Computed values

We ran r2SCAN on the Ho-Pt-Al compound HoPtAl2 [Cmcm, orthorhombic] and found that its exothermicity of the reaction with Mg(s) is 0.00 eV per Mg atom and its first-step magnesium uptake by weight of starting material is 0.0 %.